Ca2BiVO6 in Cmc21, Sn on Bi's site, in the growth that favours it most | r2SCAN with HSE06 band edges | formation energy at the VBM for charge state +1 -0.74 eV | formation energy at the VBM for charge state 0 1.32 eV | formation energy at the VBM for charge state -1 3.55 eV
LiEuUF8 in I-4, No. 82 | r2SCAN+U | m(Eu) 6.08 μ_B | m(U) 1.51 μ_B
Ga3Al3TeSe2S3 in P31m, No. 157 | rVV10 | lowest Γ-point phonon frequency excluding acoustic modes (imaginary reported as negative) 66.53 cm^-1
CaMg2Pt in Cmcm, No. 63 | DFT-r2SCAN | magnitude of the Mg quadrupole coupling constant 6.20 MHz | highest-frequency Mg NQR line 1.70 MHz
La4PdO7 in C2/m, No. 12, uniaxial strain ε = -4.5% along [100] | r2SCAN0 | theoretical Eg^dir 3.336 eV
C15H10F3N5O2 in P-1, No. 2 | r2SCAN+rVV10 | avg. Bader vol. (C) 9.5 Å³ | avg. Bader vol. (H) 5.6 Å³ | avg. Bader vol. (O) 16.2 Å³ | avg. Bader vol. (N) 12.7 Å³ | avg. Bader vol. (F) 14.9 Å³
C18H15Br2NO2 in Pc | r2SCAN+rVV10 | nitrogen 2p occupation number per atom 3.7 | centroid of the occupied N 2p PDOS (E_VBM = 0) -6.15 eV | bromine 4p occupation number per atom 5.0 | centroid of the occupied Br 4p PDOS (E_VBM = 0) -2.93 eV
Sc2IrO6 in P4_2/mnm, No. 136, at a temperature of 600 K | DFT-r2SCAN | frequency at 50% cumulative lattice thermal conductivity for 100 nm grains 86 cm^-1 | frequency at 90% cumulative lattice thermal conductivity for 100 nm grains 238 cm^-1